First-principles data

Ga$_{3}$PtMg$_{3}$Si$_{2}$ [P$\bar{6}$2m]
functional: r2SCAN meta-GGA
Pt 5d contribution to N(E$_{F}$) in states per eV per Pt atom: 0.054
Ga 4s contribution to N(E$_{F}$) in states per eV per Ga atom: 0.034
Ga 4p contribution to N(E$_{F}$) in states per eV per Ga atom: 0.18
Si 3p contribution to N(E$_{F}$) in states per eV per Si atom: 0.32

IrFeCuS$_{4}$ [Imma]
functional: r2SCAN meta-GGA
Cu 3d contribution to N(E$_{F}$) in states per eV per Cu atom: 0.17
Fe 3d contribution to N(E$_{F}$) in states per eV per Fe atom: 0.25
Ir 5d contribution to N(E$_{F}$) in states per eV per Ir atom: 0.23
S 3p contribution to N(E$_{F}$) in states per eV per S atom: 0.16

HfZr2Pt [P4/mmm]
functional: r2SCAN meta-GGA
Hf 5d contribution to N(E$_{F}$) in states per eV per Hf atom: 0.68
Zr 4d contribution to N(E$_{F}$) in states per eV per Zr atom: 1.03
Pt 5d contribution to N(E$_{F}$) in states per eV per Pt atom: 0.21

CuIr$_{2}$La$_{2}$ [Immm]
functional: r2SCAN meta-GGA
La 5d contribution to N(E$_{F}$) in states per eV per La atom: 0.53
La 4f contribution to N(E$_{F}$) in states per eV per La atom: 0.065
Ir 5d contribution to N(E$_{F}$) in states per eV per Ir atom: 0.35
Cu 3d contribution to N(E$_{F}$) in states per eV per Cu atom: 0.16